First-principles data

C8H12I2 in C2/c by r²SCAN+rVV10 => calculated smallest direct gap including spin–orbit coupling (SOC) 3.31 eV
orthorhombic Na<sub>2</sub>IrH<sub>5</sub> in Pnma by DFT-r2SCAN => calculated smallest direct gap including spin–orbit coupling (SOC) 2.83 eV